DFT results

| formula | space group | case | theory | remark | electronic specific heat coefficient C<sub>el</sub>/T [mJ/(mol K²)] |
|---|---|---|---|---|---|
| RuRhCr2P4 | Pm | - | PBEsol+DMFT | not the ground state | 29.392 |
| monoclinic CoTi<sub>2</sub>S<sub>4</sub> | C2/m, no. 12 | (001)-oriented surface, 10.2 Å thin film | PBEsol+DMFT | - | 17.983 |
| trigonal VPtSSe<sub>3</sub> | P3m1, no. 156 | - | PBEsol+DMFT | - | 48.084 |
| AlB2-type VB<sub>2</sub> | P6/mmm, no. 191 | (10-11)-oriented surface, 11.7 Å thin film | PBEsol+DMFT | - | 2.400 |